Cs4 Se9 Sn3 Sr1 [R3, No. 146] by r²SCAN+rVV10 -> density 4.72 g/cm³, energy above competing phases -14 meV/atom, cohesive energy 3.50 eV/atom
Ga1 Rh2 Zn2 [P4/mbm, No. 127] by r2SCAN -> plasma frequency 4.75 eV, rms Fermi velocity 6.54 ×10⁵ m/s, resistivity times mean free path 15.6 ×10⁻¹⁶ Ω m², lowest plasma frequency 2.82 eV, highest plasma frequency 7.19 eV, resistivity times mean free path along best axis 7.18 ×10⁻¹⁶ Ω m²
F12 Mn1 Sb2 [P1̄, No. 2], (001) slab, top layer F, then F, F and Sb by r²SCAN+U+rVV10 -> outer atoms move out from slab middle (F) 0.01 Å
Bi1 Cl6 Co1 Na1 [P3̄1c, No. 163] by r²SCAN+U+rVV10 -> energy above hull 13 meV/atom, density 3.70 g/cm³, formation energy with spin-orbit coupling -1.266 eV/atom
palladium(II) sulfate [C2/c, No. 15] by r2SCAN -> volume 14.2 Å³/atom
C20H12FeN8Pt [P-1], electrons by HSE06 + SOC (remark: The electrons are so heavy that they may hop rather than move in bands, which the calculation assumes) -> Seebeck coefficient at 300 K (doping 1e+18 per cm³) -736 μV/K, Seebeck coefficient at 300 K (doping 1e+19 per cm³) -537 μV/K, Seebeck coefficient at 300 K (doping 1e+20 per cm³) -338 μV/K, Seebeck coefficient at 300 K (doping 1e+21 per cm³) -125 μV/K
C₂H₁₈N₈O₈P₂ [P1̄, No. 2] by r²SCAN+rVV10 -> distance to the next valence band 0.37 eV
Na2 O6 Ru1 Sc1 [Fm3̄m, No. 225] by MS0 -> volume 12.1 Å³/atom
Cs2 H4 Ni1 [I4/mmm, No. 139] by HSE06 -> computed least direct gap 2.87 eV, computed band gap with spin-orbit coupling 2.71 eV
Ba2GdCl7 [P21/c], (001) surface, ending in Cl over Ba, Cl and Cl by r²SCAN+rVV10 -> outer atoms move out from slab middle (Cl) -0.05 Å
Ag1 Rh2 [P3̄m1, No. 164] by isotropic Eliashberg theory in r²SCAN -> superconducting temperature by isotropic Eliashberg theory 0.0 K
Hf1 O6 V2 [C2/m, No. 12], (010) slab, top layer Hf1 O6 V2, then Hf1 O6 V2 by r²SCAN+U -> tensile surface stress averaged over directions 1.3 N/m
CeHfF7 [P21] by r²SCAN+U -> energy above hull 23 meV/atom, density 4.90 g/cm³
Cr1 Ir2 Ti3 [P4/mmm, No. 123] by r2SCAN -> interband ε2 (3 eV) 21, interband ε2 (5 eV) 14
Ag3 Ga1 La2 Zn4 [P4̄m2, No. 115] by r2SCAN -> quadrupole coupling size (Ga) 23.3 MHz, highest NQR line (Ga) 11.7 MHz
Al5 Co1 Ni2 Ru2 [P4mm, No. 99] by r²SCAN+rVV10 (remark: doubtful: it includes the strain energy of another functional's geometry) -> formation energy -0.67 eV/atom